AgCoS₂ (R-3m), gap: HSE06, wavelength: 2000, thickness: 500; an independent-particle absorption spectrum (r2SCAN+rVV10, shifted to HSE06's gap) (remark: on HSE06's gap); α(2000 nm) 0.00 per μm; maximum theoretical power conversion efficiency (PCE) of a solar absorber layer 500 nm thick 5.4 %